Simulation summary

We ran the study of a defect in DD-RSH-CAM (with r2SCAN's lattice and size correction) on hydrogen in an interstitial position (Hᵢ) in Ca₅ZnO₆ in C2/m, no. 12 and found that its DD-RSH-CAM acceptor ionisation energy of the defect, measured from the valence band edge is 4.88 eV, its deepest defect level from the nearest band edge (DD-RSH-CAM) is 1.71 eV, its DD-RSH-CAM donor ionization energy of interstitial hydrogen (level below E_C) is 1.71 eV and its DD-RSH-CAM formation energy of H_i⁺ at the VBM referenced to H₂ gas is -2.97 eV.